Simulation summary

Within r2SCAN, Al2MnPu (Cmcm) is found to have a degree of cancellation of the positive thermal expansivity contribution by negative-γ phonon modes at T = 300 K (r2SCAN meta-GGA) of 0.00 % and an orientationally averaged coefficient of linear thermal expansion αL at 300 K from fully quasiharmonic r²SCAN calculations of 21.8 10⁻⁶/K.